First-principles data

compound	space group	theory	result
Y2Ni3Al	P63/mmc	r2SCAN	principal EFG component Vzz at the Y site 2.72 ×10²¹ V/m²; EFG asymmetry (Y) 0.00; principal EFG component Vzz at the Ni site -0.91 ×10²¹ V/m²; EFG asymmetry (Ni) 0.06; Ni NQCC (absolute value) 3.58 MHz; Ni NQR frequency ν_NQR (highest line) 1.79 MHz
Tl3CoCl6	Cmc21	r2SCAN+U+rVV10	principal EFG component Vzz at the Co site -0.96 ×10²¹ V/m²; EFG asymmetry (Co) 0.15; Co NQCC (absolute value) 9.73 MHz; Co NQR frequency ν_NQR (highest line) 2.08 MHz
YSc2Ga4	I4/mmm	r2SCAN	principal EFG component Vzz at the Y site 10.2 ×10²¹ V/m²; EFG asymmetry (Y) 0.00; principal EFG component Vzz at the Sc site -0.51 ×10²¹ V/m²; EFG asymmetry (Sc) 0.00; Sc NQCC (absolute value) 2.69 MHz; Sc NQR frequency ν_NQR (highest line) 0.576 MHz
Au(SeH)Se	C2/m	r2SCAN+rVV10	principal EFG component Vzz at the H site 1.10 ×10²¹ V/m²; EFG asymmetry (H) 0.01; H NQCC (absolute value) 0.076 MHz; H NQR frequency ν_NQR (highest line) 0.057 MHz
Pd7Cu4Sn	P-3m1	r2SCAN	principal EFG component Vzz at the Sn site -4.14 ×10²¹ V/m²; EFG asymmetry (Sn) 0.00
C3H12CuN2O9S	P-1	r2SCAN+rVV10	principal EFG component Vzz at the S site -1.10 ×10²¹ V/m²; EFG asymmetry (S) 0.77; S NQCC (absolute value) 1.84 MHz; S NQR frequency ν_NQR (highest line) 1.01 MHz
Ni2CuZn8	C2/m	r2SCAN	principal EFG component Vzz at the Ni site 1.14 ×10²¹ V/m²; EFG asymmetry (Ni) 0.71; Ni NQCC (absolute value) 4.48 MHz; Ni NQR frequency ν_NQR (highest line) 2.42 MHz; principal EFG component Vzz at the Cu site -1.34 ×10²¹ V/m²; EFG asymmetry (Cu) 0.59
KRhF5	Imma	r2SCAN	principal EFG component Vzz at the K site 0.41 ×10²¹ V/m²; EFG asymmetry (K) 0.08; K NQCC (absolute value) 0.593 MHz; K NQR frequency ν_NQR (highest line) 0.297 MHz; principal EFG component Vzz at the Rh site -10.1 ×10²¹ V/m²; EFG asymmetry (Rh) 0.12
CuNbSe2	P21/m	r2SCAN	principal EFG component Vzz at the Cu site 1.98 ×10²¹ V/m²; EFG asymmetry (Cu) 0.84; Cu NQCC (absolute value) 10.5 MHz; Cu NQR frequency ν_NQR (highest line) 5.83 MHz; principal EFG component Vzz at the Nb site -3.13 ×10²¹ V/m²; EFG asymmetry (Nb) 0.30
C14 TaCr2	-	r2SCAN	principal EFG component Vzz at the Ta site 1.98 ×10²¹ V/m²; EFG asymmetry (Ta) 0.00; Ta NQCC (absolute value) 151 MHz; Ta NQR frequency ν_NQR (highest line) 32.5 MHz
FeCu5Au6	Immm	r2SCAN	principal EFG component Vzz at the Fe site 2.83 ×10²¹ V/m²; EFG asymmetry (Fe) 0.20
InAlS3	Cmc21	r2SCAN+rVV10	principal EFG component Vzz at the In site 3.90 ×10²¹ V/m²; EFG asymmetry (In) 0.55; In NQCC (absolute value) 72.7 MHz; In NQR frequency ν_NQR (highest line) 11.8 MHz; principal EFG component Vzz at the Al site 1.57 ×10²¹ V/m²; EFG asymmetry (Al) 0.31
Ti5Si3B	P63/mcm	r2SCAN	principal EFG component Vzz at the Si site -3.51 ×10²¹ V/m²; EFG asymmetry (Si) 0.85; principal EFG component Vzz at the B site 0.75 ×10²¹ V/m²; EFG asymmetry (B) 0.00; B NQCC (absolute value) 0.733 MHz; B NQR frequency ν_NQR (highest line) 0.366 MHz
Ti3Si	I4/mmm	r2SCAN	principal EFG component Vzz at the Si site 0.48 ×10²¹ V/m²; EFG asymmetry (Si) 0.00
PuBrF	P4/nmm	r2SCAN+U	principal EFG component Vzz at the Br site -3.25 ×10²¹ V/m²; EFG asymmetry (Br) 0.00; Br NQCC (absolute value) 24.3 MHz; Br NQR frequency ν_NQR (highest line) 12.1 MHz; principal EFG component Vzz at the F site -0.17 ×10²¹ V/m²; EFG asymmetry (F) 0.00
LuMnInSe3	Cmcm	r2SCAN+rVV10	principal EFG component Vzz at the Lu site 9.23 ×10²¹ V/m²; EFG asymmetry (Lu) 0.20; Lu NQCC (absolute value) 779 MHz; Lu NQR frequency ν_NQR (highest line) 166 MHz; principal EFG component Vzz at the Mn site -4.04 ×10²¹ V/m²; EFG asymmetry (Mn) 0.04
La21Fe8Sn7C12	Fm-3m	r2SCAN	principal EFG component Vzz at the Fe site 4.26 ×10²¹ V/m²; EFG asymmetry (Fe) 0.03; principal EFG component Vzz at the C site 1.07 ×10²¹ V/m²; EFG asymmetry (C) 0.67
ZrZnAl	P63/mmc	r2SCAN	principal EFG component Vzz at the Zr site -11.7 ×10²¹ V/m²; EFG asymmetry (Zr) 0.00; Zr NQCC (absolute value) 49.9 MHz; Zr NQR frequency ν_NQR (highest line) 15.0 MHz; principal EFG component Vzz at the Zn site 2.94 ×10²¹ V/m²; EFG asymmetry (Zn) 0.00
La2MgCoZn	P4/mmm	r2SCAN	principal EFG component Vzz at the Zn site -13.6 ×10²¹ V/m²; EFG asymmetry (Zn) 0.00; Zn NQCC (absolute value) 40.2 MHz; Zn NQR frequency ν_NQR (highest line) 12.0 MHz
Zr6In2Al	P-62m	r2SCAN	principal EFG component Vzz at the In site 17.5 ×10²¹ V/m²; EFG asymmetry (In) 0.00; In NQCC (absolute value) 327 MHz; In NQR frequency ν_NQR (highest line) 54.5 MHz; principal EFG component Vzz at the Al site 1.05 ×10²¹ V/m²; EFG asymmetry (Al) 0.00
ScTaIr2	Pm	r2SCAN	principal EFG component Vzz at the Sc site 2.69 ×10²¹ V/m²; EFG asymmetry (Sc) 0.79; Sc NQCC (absolute value) 14.3 MHz; Sc NQR frequency ν_NQR (highest line) 2.86 MHz; principal EFG component Vzz at the Ta site -4.89 ×10²¹ V/m²
Lu2CuPo2O6(SO4)2	P-1	r2SCAN+U	principal EFG component Vzz at the Lu site -15.5 ×10²¹ V/m²; EFG asymmetry (Lu) 0.92; Lu NQCC (absolute value) 1306 MHz; Lu NQR frequency ν_NQR (highest line) 254 MHz; principal EFG component Vzz at the Cu site -14.5 ×10²¹ V/m²; EFG asymmetry (Cu) 0.09
Ti20Si12C	P2/m	r2SCAN	principal EFG component Vzz at the C site -0.40 ×10²¹ V/m²; EFG asymmetry (C) 0.32
Rb2ThSe3	C2/m	r2SCAN+rVV10	principal EFG component Vzz at the Th site 2.54 ×10²¹ V/m²; EFG asymmetry (Th) 0.60; Th NQCC (absolute value) 191 MHz; Th NQR frequency ν_NQR (highest line) 54.0 MHz